PBE run on tetragonal scheelite VBiO4 in I4_1/a finished: enthalpy of formation = -2.0 eV atom⁻¹
r2SCAN run on monoclinic MnI2O6 in P2_1 finished: enthalpy of formation = -0.7 eV atom⁻¹; vs experiment: MnI2O6 (phase not stated): formation enthalpy -160 kcal/mol (298 K)